First-principles data

We ran DFT-r2SCAN on MgCuP (space group P63mc) and found that its density-of-states mass of conduction electrons is 2.3 mₑ, its effective conduction band density of states (300 K) is 8.9e+19 cm⁻³, its CB1–CB2 separation is 0.23 eV, its mh* is 0.51 mₑ, its valence-band density-of-states effective mass is 0.87 mₑ and its valence band effective density of states Nv at 300 K is 2e+19 cm⁻³.
We ran r²SCAN+U on TlMnIn2O6 (space group #1) and found that its density-of-states mass of conduction electrons is 0.25 mₑ, its effective conduction band density of states (300 K) is 3.1e+18 cm⁻³, its gap to the next-higher conduction band in the same spin channel is 0.94 eV, its mh* is 3.9 mₑ, its valence-band density-of-states effective mass is 4.9 mₑ and its valence band effective density of states Nv at 300 K is 2.8e+20 cm⁻³.